First-principles data

GGA-PBE gives gold tin antimonide (AuSn₈Sb) (space group C222) (ε_biax = -0.75% in the (001) plane) a d_max from Au to its first coordination shell of 2.935 Å and a strain component in the direction normal to (001) of 0.833 %.